First-principles data

When NiSb (#194) (keeping the NiAs lattice) is calculated with PBEsol (remark: doubtful), the mean Fermi velocity is 8.838 10⁵ m/s.
When TaNbP2 (P4/mmm) is calculated with vdW-DF-cx (remark: doubtful), the mean Fermi velocity is 6.178 10⁵ m/s.
We ran LAK on hcp Mg (under 0.5 GPa pressure) and found that its mean Fermi velocity is 10.49 10⁵ m/s.